Y4Rh7Sn6 (Im-3m) by r²SCAN => elastic constant (C11) 215 GPa, elastic constant (C12) 83.1 GPa, elastic constant (C44) 76.4 GPa
tetragonal Au4Sb (No. 87) by r²SCAN => elastic constant (C16) 3.8 GPa
rhombohedral Sr3AgPtO6 (No. 167) by r²SCAN => elastic constant (C11) 179 GPa, elastic constant (C12) 77.6 GPa, elastic constant (C13) 68.1 GPa, elastic constant (C33) 213 GPa, elastic constant (C44) 50.3 GPa, elastic constant (C14) -0.2 GPa
monoclinic Ti4Ta2Al3C3 (No. 15) by r²SCAN => elastic constant (C11) 339 GPa, elastic constant (C12) 69.6 GPa, elastic constant (C13) 88.2 GPa, elastic constant (C22) 337 GPa, elastic constant (C23) 89.1 GPa, elastic constant (C33) 296 GPa
monoclinic MgTi5N6 (No. 12) by r²SCAN => elastic constant (C46) 10.6 GPa
Ni4CuSi (C2/m) by r²SCAN => elastic constant (C11) 310 GPa, elastic constant (C12) 138 GPa, elastic constant (C13) 171 GPa, elastic constant (C22) 328 GPa, elastic constant (C23) 179 GPa, elastic constant (C33) 304 GPa
orthorhombic La3Ag3In8 (No. 71) by r²SCAN => elastic constant (C44) 46.0 GPa, elastic constant (C55) 32.3 GPa, elastic constant (C66) 49.0 GPa
monoclinic LaAgP4O12 (No. 14) by r²SCAN => elastic constant (C46) -1.5 GPa
monoclinic La4PtPTe2 (No. 10) by r2SCAN+rVV10 => elastic constant (C46) 9.6 GPa
monoclinic Y4PtAuSe2 (No. 10) by r2SCAN+rVV10 => elastic constant (C44) 44.7 GPa, elastic constant (C55) 44.1 GPa, elastic constant (C66) 40.2 GPa, elastic constant (C15) -20.4 GPa, elastic constant (C25) 18.9 GPa, elastic constant (C35) 0.3 GPa
La3Pd2Au4 (C2/m) by r²SCAN => elastic constant (C11) 82.9 GPa, elastic constant (C12) 83.3 GPa, elastic constant (C13) 71.4 GPa, elastic constant (C22) 122 GPa, elastic constant (C23) 78.8 GPa, elastic constant (C33) 83.6 GPa
monoclinic Mo2Rh2Pt5 (No. 12) by r²SCAN => elastic constant (C46) 7.9 GPa
monoclinic La2ZnSn2 (No. 12) by r²SCAN => elastic constant (C46) 1.3 GPa
BaCaTe2 (R-3m) by r2SCAN+rVV10 => elastic constant (C11) 62.6 GPa, elastic constant (C12) 19.7 GPa, elastic constant (C13) 26.5 GPa, elastic constant (C33) 59.1 GPa, elastic constant (C44) 29.8 GPa, elastic constant (C14) 9.9 GPa
Sr2Rh2Ga (C2/c) by r²SCAN => elastic constant (C44) 28.9 GPa, elastic constant (C55) 33.4 GPa, elastic constant (C66) 28.0 GPa, elastic constant (C15) -11.5 GPa, elastic constant (C25) 1.2 GPa, elastic constant (C35) -1.9 GPa
Ca2CuAu (Amm2) by r²SCAN => elastic constant (C44) 23.8 GPa, elastic constant (C55) 26.6 GPa, elastic constant (C66) 23.9 GPa
LaScCu2Ge2 (P-3m1) by r²SCAN => elastic constant (C11) 201 GPa, elastic constant (C12) 58.1 GPa, elastic constant (C13) 57.9 GPa, elastic constant (C33) 132 GPa, elastic constant (C44) 60.9 GPa, elastic constant (C14) 17.8 GPa
trigonal bismuth manganese oxynitrate (Bi3Mn4O12(NO3)) (No. 149) by r2SCAN+U+rVV10 => elastic constant (C11) 227 GPa, elastic constant (C12) 85.5 GPa, elastic constant (C13) 53.9 GPa, elastic constant (C33) 118 GPa, elastic constant (C44) 21.3 GPa, elastic constant (C15) 8.4 GPa
hexagonal LiHoGe (No. 189) by r²SCAN => elastic constant (C11) 118 GPa, elastic constant (C12) 28.1 GPa, elastic constant (C13) 39.4 GPa, elastic constant (C33) 148 GPa, elastic constant (C44) 67.7 GPa
Ba6Ga2O (P21/c) by r²SCAN => elastic constant (C44) 14.0 GPa, elastic constant (C55) 10.3 GPa, elastic constant (C66) 10.7 GPa, elastic constant (C15) -0.6 GPa, elastic constant (C25) -0.4 GPa, elastic constant (C35) 2.3 GPa
monoclinic ScZr5P6 (No. 12) by r²SCAN => elastic constant (C44) 113 GPa, elastic constant (C55) 113 GPa, elastic constant (C66) 83.2 GPa, elastic constant (C15) -40.8 GPa, elastic constant (C25) 40.6 GPa, elastic constant (C35) 0.3 GPa
monoclinic CHF2KO4S2 (No. 14) by r2SCAN+rVV10 => elastic constant (C44) 8.8 GPa, elastic constant (C55) 13.4 GPa, elastic constant (C66) 10.5 GPa, elastic constant (C15) 1.6 GPa, elastic constant (C25) -1.0 GPa, elastic constant (C35) -5.9 GPa
cubic CsMgPO4·6H2O by r²SCAN => elastic constant (C11) 53.9 GPa, elastic constant (C12) 47.6 GPa, elastic constant (C44) 0.9 GPa
monoclinic La8NiSn2 (No. 12) by r²SCAN => elastic constant (C11) 65.7 GPa, elastic constant (C12) 37.7 GPa, elastic constant (C13) 29.2 GPa, elastic constant (C22) 74.1 GPa, elastic constant (C23) 29.6 GPa, elastic constant (C33) 62.0 GPa
monoclinic GdNiO2 (No. 12) by r2SCAN+U => elastic constant (C44) 4.2 GPa, elastic constant (C55) 14.5 GPa, elastic constant (C66) 53.9 GPa, elastic constant (C15) 8.9 GPa, elastic constant (C25) 2.2 GPa, elastic constant (C35) 16.9 GPa
tetragonal PuCl4F (No. 87) by r2SCAN+rVV10 => elastic constant (C16) -1.7 GPa
tetragonal Nb2Ir2GaBi (No. 122) by r²SCAN => elastic constant (C11) 258 GPa, elastic constant (C12) 139 GPa, elastic constant (C13) 136 GPa, elastic constant (C33) 255 GPa, elastic constant (C44) 74.3 GPa, elastic constant (C66) 76.3 GPa
SrLa3Ni2O8 (Amm2) by r2SCAN+U => elastic constant (C44) 81.7 GPa, elastic constant (C55) 78.6 GPa, elastic constant (C66) 105 GPa
Sr3PdGa10O20 (C2/m) by r²SCAN => elastic constant (C11) 145 GPa, elastic constant (C12) 63.5 GPa, elastic constant (C13) 73.6 GPa, elastic constant (C22) 200 GPa, elastic constant (C23) 86.7 GPa, elastic constant (C33) 211 GPa
monoclinic NdMoBO6 (No. 14) by r²SCAN => elastic constant (C46) -0.9 GPa
tetragonal Mo5B2As (No. 140) by r²SCAN => elastic constant (C11) 432 GPa, elastic constant (C12) 172 GPa, elastic constant (C13) 229 GPa, elastic constant (C33) 316 GPa, elastic constant (C44) 139 GPa, elastic constant (C66) 116 GPa
monoclinic TaNi2Te2Se (No. 11) by r2SCAN+rVV10 => elastic constant (C44) 35.5 GPa, elastic constant (C55) 19.2 GPa, elastic constant (C66) 14.4 GPa, elastic constant (C15) 2.6 GPa, elastic constant (C25) 8.5 GPa, elastic constant (C35) 29.6 GPa